DFT results

We ran r2SCAN on TaCo4Rh (F-43m) and found that its elastic constant C11 is 327 GPa, its elastic constant C12 is 183 GPa and its elastic constant C44 is 80.4 GPa.

When MgFe(CO3)2 (P-1) is calculated with r²SCAN+U, the elastic constant C11 is 267 GPa, the elastic constant C12 is 87.7 GPa, the elastic constant C13 is 71.4 GPa, the elastic constant C22 is 250 GPa, the elastic constant C23 is 72.5 GPa and the elastic constant C33 is 151 GPa.

When hexagonal Y2Ni2GeSi (P-6m2) is calculated with r2SCAN, the elastic constant C11 is 189 GPa, the elastic constant C12 is 94.2 GPa, the elastic constant C13 is 89.5 GPa, the elastic constant C33 is 98.9 GPa and the elastic constant C44 is 52.7 GPa.

When triclinic C11H6AgNO4 (P-1) is calculated with r²SCAN+rVV10, the elastic constant C24 is 2.5 GPa, the elastic constant C25 is 1.0 GPa, the elastic constant C26 is 14.5 GPa, the elastic constant C34 is 6.3 GPa, the elastic constant C35 is -2.5 GPa and the elastic constant C36 is 2.3 GPa.